Ni2Pt2GeSi (Cm, No. 8) was studied in r2SCAN+rVV10, where its cell volume V equals 338.6 Å³ and its number of formula units Z equals 4. Sn2BaS3 (P-3m1, No. 164) was studied in DFT-PBEsol, where its unit cell volume (Z = 1) equals 159.1 Å³. Zn2I3Br (C2, No. 5) was studied in r2SCAN+rVV10, where its unit cell volume equals 413.2 Å³ and its number of formula units Z equals 2. CrO2Cl2 (Fdd2, No. 43) was studied in DFT-PBE, where its volume of the unit cell (40 atoms) equals 1249 Å³. Within DFT-r2SCAN, PtAl2Fe9 (P-3m1, No. 164) is found to have a volume of the unit cell (Z = 1) of 150.6 Å³. Within DFT-PBEsol, HfNb5C5 (Cm) is found to have a cell volume (Z = 2) of 268.8 Å³. Np3PaSr4N8 (R-3m, No. 166) was studied in DFT-r2SCAN, where its cell volume V (hexagonal axes) equals 804.0 Å³ and its number of atoms in the cell equals 48. Within MACE-MPA-0+D3(BJ) (machine-learned potential), AgNaBeSiSe4 (I-4, No. 82) (remark: doubtful: it relaxed to a cell whose proportions differ from the given one's by over 8%) is found to have a unit cell volume of 349.1 Å³, a number of formula units Z of 2 and a volume per atom of 21.82 Å³. Within PET-OMat-S (machine-learned potential), BiMgAu (R-3m, No. 166) is found to have a cell volume V (hexagonal axes) of 460.0 Å³ and a number of formula units Z of 6. Within rev-vdW-DF2, W3Nb2S2Se8 (P3m1, No. 156) is found to have a conventional cell volume (15 atoms) of 304.7 Å³. Within r2SCAN+rVV10, SbPO2F6 (P-1, No. 2) is found to have a volume of the unit cell (20 atoms) of 271.4 Å³. Within DFT-r2SCAN, AlZnPd (I4mm, No. 107) is found to have a unit cell volume of 85.14 Å³ and a number of formula units Z of 2. HfZrO4 (Pmmm) was studied in DFT-PBEsol, where its conventional cell volume (12 atoms) equals 150.4 Å³. Within DFT-r2SCAN, Pd6ScSi4 (P-6m2, No. 187) is found to have a cell volume (11 atoms) of 164.3 Å³. In2B2Al3Sb7 (R3m) was studied in PET-OMat-S (machine-learned potential), where its volume of the conventional unit cell (hexagonal axes) equals 1191 Å³ and its number of atoms in the cell equals 42. AlB3N2P2 (Pmm2, No. 25) was studied in PBE+D3(BJ), where its volume of the unit cell (8 atoms) equals 101.1 Å³. zinc monoselenide (ZnSe) (P63/mmc, No. 194) was studied in rSCAN, where its cell volume equals 75.79 Å³ and its number of atoms in the cell equals 4. MnSi17N24 (Pm, No. 6) was studied in DFT-r2SCAN, where its volume of the unit cell equals 441.4 Å³ and its number of formula units Z equals 1. Within HSE12+SOC, In4ScLa (P6/mmm, No. 191) is found to have a unit cell volume (Z = 1) of 152.4 Å³. Within r2SCAN+rVV10, AlInSe2 (I4/mcm, No. 140) is found to have a volume of the conventional unit cell of 405.4 Å³, a number of formula units Z of 4 and a volume per atom of 25.34 Å³. Pd3In (Pm-3m) was studied in vdW-DF2, where its unit-cell volume (4 atoms) equals 72.90 Å³. Co4RhNb (F-43m, No. 216) was studied in MACE-MPA-0 (machine-learned potential), where its unit cell volume (24 atoms) equals 300.6 Å³ and its volume per atom equals 12.53 Å³. Within SevenNet-l3i5 (machine-learned potential), half-Heusler BiPdNd (remark: not the ground state) is found to have a volume of the conventional unit cell (12 atoms) of 323.8 Å³ and a volume per atom of 26.98 Å³. Within MACE-MPA-0 (machine-learned potential), NbPt6Sn (P4/mmm) is found to have a conventional cell volume of 131.1 Å³ and a number of atoms in the cell of 8.